Within DFT-r2SCAN, NiPt2Au (space group P4/mmm) is found to have a width of the hyperbolic region of 0.00 eV and an interband ε2 averaged over 800–2500 nm of 48.

Within DFT-r2SCAN, FeCo3 (space group Imma) is found to have a width of the hyperbolic region of 0.00 eV and an interband ε2 averaged over 800–2500 nm of 22.

Within DFT-r2SCAN, Zr2Cu2Al (space group Cmmm) is found to have a width of the hyperbolic region of 0.00 eV and an interband ε2 averaged over 800–2500 nm of 41.

SrNi2Ga2 (space group P4/nmm) was studied in DFT-r2SCAN, where its width of the hyperbolic region equals 0.00 eV and its interband ε2 averaged over 800–2500 nm equals 40.

Within r2SCAN+rVV10, PtIn6Bi2 (space group P-62m) is found to have a width of the hyperbolic region of 0.00 eV and an interband ε2 averaged over 800–2500 nm of 68.

Within DFT-r2SCAN, Sr3Au4In2Ga2 (space group P-3m1) is found to have a width of the hyperbolic region of 0.00 eV and an interband ε2 averaged over 800–2500 nm of 21.

Within DFT-r2SCAN, La4AuIn (space group P21/m) is found to have a width of the hyperbolic region of 0.00 eV and an interband ε2 averaged over 800–2500 nm of 45.

Y2Pd2In3 (space group C2/m) was studied in DFT-r2SCAN, where its width of the hyperbolic region equals 0.00 eV and its interband ε2 averaged over 800–2500 nm equals 40.

Within DFT-r2SCAN, Hf3Mn2Cu (space group P4/mmm) is found to have a width of the hyperbolic region of 0.00 eV and an interband ε2 averaged over 800–2500 nm of 31.

CaMg4Zn2 (space group Cmmm) was studied in DFT-r2SCAN, where its width of the hyperbolic region equals 0.00 eV and its interband ε2 averaged over 800–2500 nm equals 35.

CaSn4 (space group Cmcm) was studied in DFT-r2SCAN, where its width of the hyperbolic region equals 0.00 eV and its interband ε2 averaged over 800–2500 nm equals 66.

Within DFT-r2SCAN, Sc6PdAg5 (space group Cmmm) is found to have a width of the hyperbolic region of 0.00 eV and an interband ε2 averaged over 800–2500 nm of 15.

Within DFT-r2SCAN, Mg12InGa3 (space group P4/mmm) is found to have a width of the hyperbolic region of 0.00 eV and an interband ε2 averaged over 800–2500 nm of 40.

Within DFT-r2SCAN, Mg14InAl (space group P4/mmm) is found to have a width of the hyperbolic region of 0.00 eV and an interband ε2 averaged over 800–2500 nm of 61.

Within DFT-r2SCAN, Mg6PdCu2 (space group Immm) is found to have a width of the hyperbolic region of 0.00 eV and an interband ε2 averaged over 800–2500 nm of 59.

Sr2LaAl2O7 (space group I4/mmm) was studied in DFT-r2SCAN, where its width of the hyperbolic region equals 0.00 eV and its interband ε2 averaged over 800–2500 nm equals 3.8.

Within DFT-r2SCAN, BaLa5 (space group P4/mmm) is found to have a width of the hyperbolic region of 0.00 eV and an interband ε2 averaged over 800–2500 nm of 55.

SrNi2Al (space group P63/mmc) was studied in DFT-r2SCAN, where its width of the hyperbolic region equals 0.28 eV and its interband ε2 averaged over 800–2500 nm equals 13.

La4Pd3Ga (space group Pmm2) was studied in DFT-r2SCAN, where its width of the hyperbolic region equals 0.00 eV and its interband ε2 averaged over 800–2500 nm equals 39.

Within DFT-r2SCAN, Sc2AsP (space group P4/mmm) is found to have a width of the hyperbolic region of 0.00 eV and an interband ε2 averaged over 800–2500 nm of 7.8.

Within DFT-r2SCAN, MgGa6Sn2 (space group C2/m) is found to have a width of the hyperbolic region of 0.00 eV and an interband ε2 averaged over 800–2500 nm of 104.

Within DFT-r2SCAN, HfNb2Au6 (space group R-3m) is found to have a width of the hyperbolic region of 0.00 eV and an interband ε2 averaged over 800–2500 nm of 37.

Within DFT-r2SCAN, Ba2Au4InSi3 (space group P-4m2) is found to have a width of the hyperbolic region of 0.00 eV and an interband ε2 averaged over 800–2500 nm of 24.

Within DFT-r2SCAN, NH4AgBr3 (space group P-4m2) is found to have a width of the hyperbolic region of 0.00 eV and an interband ε2 averaged over 800–2500 nm of 5.0.

La3Mg2Ag (space group Cmmm) was studied in DFT-r2SCAN, where its width of the hyperbolic region equals 0.00 eV and its interband ε2 averaged over 800–2500 nm equals 34.

Within DFT-r2SCAN, La3PdAu3 (space group Imm2) is found to have a width of the hyperbolic region of 0.00 eV and an interband ε2 averaged over 800–2500 nm of 39.

Within DFT-r2SCAN, CaLa3Al8 (space group R3m) is found to have a width of the hyperbolic region of 0.00 eV and an interband ε2 averaged over 800–2500 nm of 51.

Within DFT-r2SCAN, BaSrZn2 (space group P4/mmm) is found to have a width of the hyperbolic region of 0.00 eV and an interband ε2 averaged over 800–2500 nm of 30.

Within DFT-r2SCAN, Sc2RuIn2 (space group I4/mmm) is found to have a width of the hyperbolic region of 0.00 eV and an interband ε2 averaged over 800–2500 nm of 41.

Within DFT-r2SCAN, Zr3RhGa3 (space group Cmcm) is found to have a width of the hyperbolic region of 0.00 eV and an interband ε2 averaged over 800–2500 nm of 36.

Ni3AgZn4 (space group R-3m) was studied in DFT-r2SCAN, where its width of the hyperbolic region equals 0.00 eV and its interband ε2 averaged over 800–2500 nm equals 14.

RuPdGaAl (space group Pmmm) was studied in DFT-r2SCAN, where its width of the hyperbolic region equals 0.00 eV and its interband ε2 averaged over 800–2500 nm equals 16.